## Zr6Ru5Cu intermetallic (Immm, no. 71)
DFT-r2SCAN results
wavelength of the dip in reflectivity: 500 nm
R at the reflectance dip: 47 %

## TiCoGa5 intermetallic (P4/mmm, no. 123)
DFT-r2SCAN results
wavelength of the dip in reflectivity: 550 nm
R at the reflectance dip: 49 %

## MnNi4Pt intermetallic (F-43m, no. 216)
DFT-r2SCAN results
wavelength of the dip in reflectivity: 520 nm
R at the reflectance dip: 55 %

## Sr2Rh5Zn12 intermetallic (R-3m, no. 166)
DFT-r2SCAN results
wavelength of the dip in reflectivity: 580 nm
R at the reflectance dip: 53 %

## Sc5Pt4In intermetallic (P4/mmm, no. 123)
DFT-r2SCAN results
wavelength of the dip in reflectivity: 440 nm
R at the reflectance dip: 28 %

## CaGa2Al6 intermetallic (P4/mmm, no. 123)
DFT-r2SCAN results
wavelength of the dip in reflectivity: 700 nm
R at the reflectance dip: 70 %

## Zr5In3 intermetallic (Cmmm, no. 65)
DFT-r2SCAN results
wavelength of the dip in reflectivity: 620 nm
R at the reflectance dip: 51 %

## CaScZrIr2 intermetallic (I-4m2, no. 119)
DFT-r2SCAN results
wavelength of the dip in reflectivity: 400 nm
R at the reflectance dip: 39 %

## ZrNi2Pt intermetallic (I-4m2, no. 119)
DFT-r2SCAN results
wavelength of the dip in reflectivity: 720 nm
R at the reflectance dip: 50 %

## Cu2GaAl2 intermetallic (Pmmn, no. 59)
DFT-r2SCAN results
wavelength of the dip in reflectivity: 700 nm
R at the reflectance dip: 57 %

## Ti3Fe2Ni intermetallic (P4/mmm, no. 123)
DFT-r2SCAN results
wavelength of the dip in reflectivity: 500 nm
R at the reflectance dip: 48 %

## Ba2Sn3 (Cmce)
DFT-r2SCAN results
wavelength of the dip in reflectivity: 570 nm
R at the reflectance dip: 52 %